Simulation summary

GGA-PBEsol predicts that 2H-AgInO2 (P63/mmc) has an entropy at 298.15 K of 107.60 J/(mol K).
PET-OMAD-S (machine-learned potential) predicts that ThCr2Si2-type ScCo2Si2 has an average linear thermal expansion coefficient at room temperature of 8.091 ppm/°C, an average Grüneisen parameter at room temperature of 1.483, a Cp (300 K) of 106.85 J/(mol K) and an entropy at 298.15 K of 107.40 J/(mol K).
PET-OMAD-S (machine-learned potential) predicts that α-zirconium (Zr) (No. 194) (at 3 GPa) has a lowest zone-center optical phonon frequency (negative if imaginary) of 60.94 cm-1, an average linear thermal expansion coefficient at room temperature of 5.750 ppm/°C, an average Grüneisen parameter at room temperature of 0.906, a Cp (300 K) of 24.18 J/(mol K) and an entropy at 298.15 K of 38.59 J/(mol K). In the lab, Zr (P63/mmc) at ambient pressure shows a Grüneisen parameter of 0.771 and a standard entropy of 39 J/(mol K) (298 K). In the lab, Zr (hcp, P63/mmc) at ambient pressure shows a linear thermal expansion coefficient of 5.7 10⁻⁶/K (polycrystal, 293 K). In the lab, Zr (hexagonal, P63/mmc) at ambient pressure shows a heat capacity of 25.2 J/(mol K) (298 K).
r²SCAN, harmonic predicts that rhombohedral Ca4SiO6 (No. 167) (element: Ca) has an ω_upper/ω_lower of the lowest phonon gap (r2SCAN, 1 if none) of 1, a zero-point energy (ZPE) calculated with r2SCAN of 67.2 meV/atom, a lattice vibrational entropy (r2SCAN, T = 298 K) of 190 J/(mol K), a Ca phonon band center from r2SCAN of 237 cm-1, an average force constant of the Ca atoms from the r2SCAN meta-GGA of 157 N/m and a single-axis r.m.s. atomic displacement √⟨u²⟩ of Ca at T = 0 K (r2SCAN meta-GGA) of 0.0457 angstrom.
PET-MAD, harmonic (on a structure that the potential relaxed and DFT didn't) gives BaHg4Se5 (P-4m2) (element: Ba) a MLIP ratio of the top to the bottom of the first phonon gap (1 if gapless) of 1, a zero-point energy from a machine-learned potential of 17.6 meV/atom, a vibrational contribution to the entropy at T = 298 K (ML potential) of 506 J/(mol K), a harmonic heat capacity at 298 K by a learned potential of 244 J/(mol K) and a MLIP-predicted mean barium phonon frequency of 66 cm-1.
GGA-PBEsol predicts that hexagonal beryllium (Be) (No. 194) has an entropy at 298.15 K of 8.760 J/(mol K). As measured, Be (P63/mmc) has a standard entropy of 9.5 J/(mol K) (298.15 K).
PBEsol, harmonic gives trigonal Sr2Y4As3 (No. 164) (element: Sr) an upper bound over lower bound of the lowest phononic bandgap from DFT-PBEsol (taken as 1 without a gap) of 1.04, a zero-point vibrational energy calculated with PBEsol of 24.8 meV/atom, a vibrational contribution to the entropy at T = 298 K from DFT-PBEsol of 351.9 J/(mol K), an isochoric heat capacity at T = 298 K from harmonic lattice dynamics (DFT-PBEsol) of 216.0 J/(mol K), a Sr-projected mean phonon frequency from PBEsol of 76 cm-1 and a Sr RMS thermal displacement per Cartesian direction at 298 K from PBEsol of 0.138 angstrom.
r²SCAN+rVV10, harmonic, at constant volume predicts that rock-salt YTe (Fm-3m) (at: X) has a harmonic heat capacity C_V at 298 K (r2SCAN) of 48.6 J/(mol K).
PET-OMat, harmonic, on a structure that the potential relaxed and DFT didn't gives monoclinic U3O6F (No. 12) a MLIP ratio of the top to the bottom of the first phonon gap (1 if gapless) of 1, a zero-point energy from a machine-learned potential of 50.5 meV/atom and a vibrational contribution to the entropy at T = 298 K (ML potential) of 253 J/(mol K).
GGA-PBEsol gives trigonal Pb2SnS2Se (No. 164) an entropy at 298.15 K of 275.94 J/(mol K).
PBEsol, quasi-harmonic to first order, at constant pressure, with the electrons' part, if any gives ErCuP2 (Pnma) an isobaric heat capacity C_p at room temperature (PBEsol) of 93.2 J/(mol K).
PBEsol, quasi-harmonic to first order, at constant pressure predicts that orthorhombic LaRhGeSi (No. 63) has an isobaric heat capacity C_p at room temperature (PBEsol) of 96.0 J/(mol K).
PBEsol with the coupling to phonons gives cubic Laves phase LuAl2 (Fd-3m) an electronic heat capacity coefficient γ_el of 6.11 mJ/(mol K²). In the lab, LuAl2 (Fd-3m) shows a Sommerfeld coefficient of 5.61 mJ/(mol K²).
PET-OMAD, harmonic, on a structure that the potential relaxed and DFT didn't predicts that tetragonal Ag2BaO2 (No. 141) (element: Ba) has a MLIP ratio of the top to the bottom of the first phonon gap (1 if gapless) of 1.53, a zero-point energy from a machine-learned potential of 36.8 meV/atom, a vibrational contribution to the entropy at T = 298 K (ML potential) of 178.5 J/(mol K), a MLIP-predicted mean barium phonon frequency of 92 cm-1, a MLIP-predicted mean force constant ⟨k⟩ of Ba atoms of 81 N/m and an rms displacement of Ba along one axis at 0 K from a machine-learned potential of 0.0401 angstrom.
PBEsol, quasi-harmonic to first order, at constant pressure, with the electrons' part, if any gives Rb2PtC2 (P-3m1) an isobaric heat capacity C_p at room temperature (PBEsol) of 106.0 J/(mol K).
PBEsol, harmonic predicts that TbZrNiSb4 (Pmm2) (element: Ni) has an upper bound over lower bound of the lowest phononic bandgap from DFT-PBEsol (taken as 1 without a gap) of 1.09, a zero-point vibrational energy calculated with PBEsol of 23.9 meV/atom, a vibrational contribution to the entropy at T = 298 K from DFT-PBEsol of 277.9 J/(mol K), a Ni-projected mean phonon frequency from PBEsol of 198 cm-1, an average force constant of the Ni atoms from DFT-PBEsol of 153 N/m and a Ni RMS thermal displacement per Cartesian direction at 0 K from PBEsol of 0.0429 angstrom.
PET-OMAD-S (machine-learned potential) gives cubic HfZr3C4 (No. 221) an average linear thermal expansion coefficient at room temperature of 4.615 ppm/°C, an average Grüneisen parameter at room temperature of 1.246, a Cp (300 K) of 153.28 J/(mol K) and an entropy at 298.15 K of 145.04 J/(mol K).
PET-OMAD-S (machine-learned potential) gives B2 cesium chloride (CsCl) (at 3 GPa) an average linear thermal expansion coefficient at room temperature of 26.42 ppm/°C, an average Grüneisen parameter at room temperature of 1.914, a Cp (300 K) of 50.96 J/(mol K) and an entropy at 298.15 K of 90.44 J/(mol K). In the lab, CsCl (CsCl structure, Pm-3m) at ambient pressure shows a linear thermal expansion coefficient of 47 10⁻⁶/K (300 K, X-ray diffraction). In the lab, CsCl (Pm-3m) at ambient pressure shows a Grüneisen parameter of 1.97 (expansion) and a standard entropy of 101.17 J/(mol K) (298 K). In the lab, CsCl (cubic, Pm-3m) at ambient pressure shows a heat capacity of 52.46 J/(mol K).
PET-OMAD-S (machine-learned potential) gives cubic AlIn3P4 (No. 215) an average linear thermal expansion coefficient at room temperature of 3.700 ppm/°C, an average Grüneisen parameter at room temperature of 0.499, a Cp (300 K) of 177.92 J/(mol K) and an entropy at 298.15 K of 238.40 J/(mol K).
GGA-PBEsol gives B2 YZn an average linear thermal expansion coefficient at room temperature of 12.14 ppm/°C, an average Grüneisen parameter at room temperature of 1.278, a Cp (300 K) of 50.64 J/(mol K) and an entropy at 298.15 K of 84.08 J/(mol K).
a learned potential, harmonic, on a structure that the potential relaxed and DFT didn't gives orthorhombic BaReO3Cl3 (No. 31) a MLIP ratio of the top to the bottom of the first phonon gap (1 if gapless) of 1.16, a zero-point energy from a machine-learned potential of 51.4 meV/atom and a vibrational contribution to the entropy at T = 298 K (ML potential) of 244.8 J/(mol K).
PBEsol with the coupling to phonons gives cubic ZrNb3 (No. 225) an electronic heat capacity coefficient γ_el of 60.13 mJ/(mol K²). In the lab, Nb0.75Zr0.25 (alloy, bcc, Im-3m) shows a Sommerfeld coefficient of 8.9 mJ/(mol K²).
a learned potential, harmonic, on a structure that the potential relaxed and DFT didn't predicts that orthorhombic cesium bromodiiodide (CsI2Br) (No. 62) has a MLIP ratio of the top to the bottom of the first phonon gap (1 if gapless) of 1.21, a zero-point energy from a machine-learned potential of 13.3 meV/atom and a vibrational contribution to the entropy at T = 298 K (ML potential) of 222.0 J/(mol K).
PBEsol, harmonic, at constant volume gives Sc5Sn3 (P63/mcm) an isochoric heat capacity at T = 298 K from harmonic lattice dynamics (DFT-PBEsol) of 188.8 J/(mol K).